MACE-MPA-0 (machine-learned potential) predicts that Sr2In6Cd (space group P-3m1) has a volume of the conventional unit cell (9 atoms) of 259.4 Å³. GGA-PBEsol predicts that WMoU<sub>2</sub>B<sub>8</sub> (space group Amm2, no. 38) has a volume of the conventional unit cell of 245.3 Å³, a number of formula units Z of 2 and a volume per atom of 10.22 Å³. PET-OMat-S+D3(BJ) (machine-learned potential) gives ordered Ga<sub>0.25</sub>Al<sub>0.75</sub>N (space group P3m1, no. 156) a volume of the conventional unit cell of 85.43 Å³, a number of atoms in the cell of 8 and a volume per atom of 10.68 Å³. PET-OMAD-S (machine-learned potential) predicts that InGaAsSb (space group Pmm2) has a volume of the conventional unit cell of 113.4 Å³ and a number of atoms in the cell of 4.